| crystal | space group | method | remark | result |
|---|---|---|---|---|
| In2AlAs2Sb | Imm2 | PET-OMAD-S+D3(BJ) (machine-learned potential) | - | unit-cell volume (Z = 2) 329.8 Å³ |
| SrClI | #216 | PBEsol | - | cell volume (Z = 4) 417.5 Å³ |
| InYFr2Br6 | #225 | r2SCAN+rVV10 | - | unit cell volume 1614 Å³; number of atoms in the cell 40; volume per atom 40.36 Å³ |
| InAu3Sb2 | #63 | r2SCAN+rVV10 | - | unit cell volume (Z = 4) 550.1 Å³; volume per atom 22.92 Å³ |
| ZnMn3 | #123 | r²SCAN | - | unit cell volume (Z = 1) 58.16 Å³ |
| VNi4Si3 | #35 | HSE06 | - | cell volume V 180.1 Å³; number of formula units Z 2 |
| Ru4DyB4 | #142 | r²SCAN | - | unit-cell volume 829.4 Å³; number of atoms in the cell 72; volume per atom 11.52 Å³ |
| Zr2BeBN | R3m | PBEsol | - | cell volume V (hexagonal axes, Z = 3) 171.9 Å³ |
| GaFeO3 | R32 | CHGNet 0.3.0 (machine-learned potential) | not the ground state | unit-cell volume (hexagonal axes, Z = 6) 309.9 Å³ |
| VAcO3 | #140 | r²SCAN | - | unit cell volume (Z = 8) 500.4 Å³ |
| AgCaTeF | #129 | PET-MAD-S 1.6+D3(BJ) (machine-learned potential) | - | cell volume 164.1 Å³; number of formula units Z 2; volume per atom 20.52 Å³ |
| ZnBa2F6 | #139 | r²SCAN | - | unit cell volume 271.3 Å³; number of atoms in the cell 18 |
| V2TaZrGe2 | #99 | PET-OMat-S (machine-learned potential) | - | cell volume V (6 atoms) 97.08 Å³ |
| forsterite (dimagnesium silicate) | - | r²SCAN | - | unit cell volume (28 atoms) 289.5 Å³ |
| Zn3Zr4Ti | #123 | r²SCAN | doubtful: it relaxed to a cell whose proportions differ from the given one's by over 8% | cell volume V (8 atoms) 151.3 Å³; volume per atom 18.91 Å³ |
| HoMn2Si2 | I4/mmm | r²SCAN | - | conventional cell volume 155.9 Å³; number of atoms in the cell 10 |
| Mn3WTaGe | #186 | r²SCAN | - | unit-cell volume 162.0 Å³; number of formula units Z 2 |
| NaFeO2 (sodium ferrite) | #186 | r2SCAN+U | - | unit cell volume (Z = 2) 85.76 Å³; volume per atom 10.72 Å³ |
| Mg4TeSe3 | #160 | RPBE | - | cell volume (hexagonal axes) 709.7 Å³; number of formula units Z 3 |
| PtAu4 | R-3m | PBEsol | - | cell volume V (hexagonal axes) 248.1 Å³; number of atoms in the cell 15 |
| Co3PtNb2 | #166 | PBEsol | - | unit cell volume (hexagonal axes) 237.8 Å³; number of formula units Z 3 |
| IrPt | R-3m | SCAN | - | unit cell volume (hexagonal axes) 85.08 Å³; number of formula units Z 3; volume per atom 14.18 Å³ |
| BaFeVF7 | C2 | PBE+U | - | unit cell volume (Z = 4) 569.6 Å³ |
| AlNaTe2 | #115 | r²SCAN | - | unit-cell volume 136.5 Å³; number of formula units Z 1 |
| Ag7TeSe3 | #8 | r²SCAN | - | unit cell volume (Z = 2) 514.1 Å³ |
| TiSe | Pnma | r²SCAN | - | cell volume 140.6 Å³; number of formula units Z 4; volume per atom 17.58 Å³ |
| Co3Cu4 | R3m | MACE-MPA-0 (machine-learned potential) | - | cell volume (hexagonal axes, Z = 3) 241.6 Å³; volume per atom 11.51 Å³ |
| Ti3Fe3Mn2O12 | #1 | r2SCAN+U | - | volume of the unit cell 212.4 Å³; number of formula units Z 1; volume per atom 10.62 Å³ |
| TaBN | #63 | r²SCAN | - | volume of the unit cell (12 atoms) 109.8 Å³ |
| Zr3C2S | #194 | MACE-MPA-0 (machine-learned potential) | - | conventional cell volume 175.3 Å³; number of atoms in the cell 12 |
| MgHF | I41md | r²SCAN | - | unit cell volume 251.5 Å³; number of formula units Z 8 |
| 2H-Si0.5Ge0.5 | - | PET-MAD-S 1.6 (machine-learned potential) | - | unit cell volume (4 atoms) 85.63 Å³; volume per atom 21.41 Å³ |